Simulation summary

Rb2BaZn2Se4 [C2/m] | DFT-HSE06 | computed VBM–CBM gap 2.5 eV
C2N2NbTi3 [No. 160], ε_[11-20] = -3%, uniaxial | DFT-r2SCAN | computed VBM–CBM gap 0.0 eV